| Compound | Space group | Functional | Result |
|---|---|---|---|
| YGaAl₂N₄ | #25 | DFT-HSE06 | conventional cell volume (Z = 1) 98.20 Å³; volume per atom 12.28 Å³ |
| post-titanite CaGe₂O₅ | - | DFT-HSE06 | conventional cell volume (32 atoms) 347.5 Å³; volume per atom 10.86 Å³ |
| NbO | Pm-3m | PET-OMat-S (machine-learned potential) | conventional cell volume (6 atoms) 77.42 Å³ |
| ThSn2O6 | C2/m | r²SCANh | conventional cell volume (Z = 2) 258.3 Å³ |
| Li₂AlBS₄ | #82 | DFT-HSE06 | conventional cell volume (Z = 2) 276.3 Å³ |
| ordered HfS₁.₅Se₀.₅ | #156 | PET-OMAD-S+D3(BJ) (machine-learned potential) | conventional cell volume 124.9 Å³; number of atoms in the cell 6; volume per atom 20.82 Å³ |
| thortveitite-type Cd₂V₂O₇ | - | DFT-r2SCAN | conventional cell volume (Z = 2) 309.3 Å³ |
| BaMgZn₂ | #225 | MACE-MPA-0 (machine-learned potential) | conventional cell volume 428.9 Å³; number of formula units Z 4 |
| Fe₉Ga₂O₁₂ | #2 | r²SCAN+U | conventional cell volume 236.7 Å³; number of formula units Z 1; volume per atom 10.29 Å³ |
| HgCd₃Te₄ | #215 | r²SCAN+rVV10 | conventional cell volume 277.0 Å³; number of formula units Z 1 |
| GaAl₃SeTe₅ | #6 | rVV10 | conventional cell volume 301.1 Å³; number of formula units Z 1 |
| Ga₂S₃ | #167 | DFT (LDA) | conventional cell volume (hexagonal axes) 528.7 Å³; number of formula units Z 6 |
| Al₅O₆(NO₂)(OH)₂ | #2 | r²SCAN+rVV10 | conventional cell volume 315.7 Å³; number of atoms in the cell 36 |
| Ba2Ag3Zn4Ga | P-4m2 | DFT-r2SCAN | conventional cell volume 230.1 Å³; number of formula units Z 1; volume per atom 23.01 Å³ |
| AgGa5O8 | F-43m | r²SCAN+rVV10 | conventional cell volume (56 atoms) 603.7 Å³; volume per atom 10.78 Å³ |
| Rb₂Li₂SiS₄ | #21 | DFT-PBE | conventional cell volume (Z = 2) 463.9 Å³ |
| TiVSi2 | P2/m | TM | conventional cell volume 53.72 Å³; number of atoms in the cell 4; volume per atom 13.43 Å³ |
| Na4ZnO3 | Cc | r²SCAN+U | conventional cell volume (Z = 4) 469.4 Å³ |
| RuSi₂ | #225 | DFT (LDA) | conventional cell volume (12 atoms) 176.2 Å³ |
| ordered Hg₀.₅Mg₀.₂₅Zn₀.₂₅Se | #82 | DFT-HSE06 | conventional cell volume (16 atoms) 431.2 Å³ |
| BeZn₃Se₄ | #121 | PBEsol+D3(BJ) | conventional cell volume 324.0 Å³; number of atoms in the cell 16 |
| LiBrF | #139 | DFT (LDA) | conventional cell volume 192.8 Å³; number of formula units Z 4 |
| zinc-blende Sn₀.₅Ge₀.₅ | - | CHGNet 0.3.0 (machine-learned potential) | conventional cell volume 243.5 Å³; number of atoms in the cell 8 |
| Ti5Pd | P2/m | EAM (force field) | conventional cell volume 105.1 Å³; number of atoms in the cell 6 |